DFT results

* BaMg4Si3 [P4/mmm]: HSE06+SOC undoped conductivity over relaxation time (a, 300 K) 34 ×10¹⁸ per Ω m s, undoped conductivity over relaxation time (a, 600 K) 39 ×10¹⁸ per Ω m s, undoped conductivity over relaxation time (a, 900 K) 47 ×10¹⁸ per Ω m s, undoped conductivity over relaxation time (c, 300 K) 13 ×10¹⁸ per Ω m s, undoped conductivity over relaxation time (c, 600 K) 15 ×10¹⁸ per Ω m s, undoped conductivity over relaxation time (c, 900 K) 17 ×10¹⁸ per Ω m s